Simulation summary

DFT-r2SCAN run on Y2MgNi4Sn3 (P-4m2) finished: dNN(Ni–Sn) = 2.43 angstrom, dNN(Mg–Ni) = 2.54 angstrom, dNN(Y–Ni) = 3.24 angstrom
r²SCAN+U run on triclinic Tl2HgPu3O12 (P-1) finished: dNN(Pu–O) = 1.76 angstrom, dNN(Hg–O) = 2.02 angstrom, dNN(Tl–O) = 2.67 angstrom
r²SCAN+U run on CeMn2UO8 (I-4) finished: dNN(Mn–O) = 1.89 angstrom, dNN(U–O) = 2.10 angstrom, dNN(Ce–O) = 2.23 angstrom
DFT-r2SCAN run on orthorhombic Rh4CuAl3 (Pmmm) finished: dNN(Rh–Al) = 2.53 angstrom, dNN(Rh–Cu) = 2.57 angstrom
r²SCAN+rVV10 run on CsMnUTe3 (Cmcm) finished: dNN(Mn–Te) = 2.70 angstrom, dNN(U–Te) = 3.13 angstrom, dNN(Cs–Te) = 3.80 angstrom
DFT-r2SCAN run on tetragonal CaIr2Zn4 (I4/mmm) finished: first-neighbor distance r(Zn–Zn) = 2.47 angstrom, dNN(Ir–Zn) = 2.67 angstrom, dNN(Ca–Zn) = 2.73 angstrom
r²SCAN+rVV10 run on rhombohedral Bi2GeSe4 (R3m) finished: dNN(Ge–Se) = 2.65 angstrom, dNN(Bi–Se) = 2.83 angstrom
r²SCAN+rVV10 run on monoclinic C3H3O3N2Br (P21/m) finished: dNN(C–H) = 1.08 angstrom, dNN(O–N) = 1.21 angstrom, dNN(C–N) = 1.31 angstrom, dNN(C–O) = 1.31 angstrom, dNN(C–Br) = 1.84 angstrom
DFT-r2SCAN run on CaRh2Ga3 (P6/mmm) finished: dNN(Rh–Ga) = 2.54 angstrom, dNN(Ca–Rh) = 2.98 angstrom
r²SCAN+rVV10 run on CsRbReO4 (I-4) finished: dNN(Re–O) = 1.78 angstrom, dNN(Rb–O) = 2.77 angstrom, dNN(Cs–O) = 2.97 angstrom
DFT-r2SCAN run on orthorhombic Ho5Pd2In4 (Pbam) finished: dNN(Ho–Pd) = 2.81 angstrom, dNN(Pd–In) = 2.92 angstrom, dNN(Ho–In) = 3.19 angstrom
r²SCAN+rVV10 run on Sn2TeS6 (P-31m) finished: dNN(Sn–S) = 2.58 angstrom, dNN(Te–S) = 2.67 angstrom
r²SCAN+rVV10 run on orthorhombic KScCl4 (Pbcn) finished: dNN(Sc–Cl) = 2.40 angstrom, dNN(K–Cl) = 3.05 angstrom
r²SCAN+rVV10 run on monoclinic TlSb(CO3)2 (C2/c) finished: dNN(C–O) = 1.23 angstrom, dNN(Sb–O) = 2.12 angstrom, dNN(Tl–O) = 2.76 angstrom
r²SCAN+rVV10 run on triclinic C14H16Cl2N2O6 (P-1) finished: dNN(H–N) = 1.02 angstrom, dNN(H–O) = 1.03 angstrom, dNN(C–H) = 1.09 angstrom, dNN(C–O) = 1.22 angstrom, first-neighbor distance r(C–C) = 1.36 angstrom, dNN(C–Cl) = 1.72 angstrom
r²SCAN+rVV10 run on tetragonal Cs2CdBr2F2 (I4/mmm) finished: dNN(Cd–F) = 2.41 angstrom, dNN(Cd–Br) = 2.66 angstrom, dNN(Cs–F) = 3.10 angstrom
DFT-r2SCAN run on orthorhombic Pd5AuBi2 (Pmma) finished: dNN(Pd–Au) = 2.81 angstrom, dNN(Pd–Bi) = 2.85 angstrom, first-neighbor distance r(Pd–Pd) = 2.85 angstrom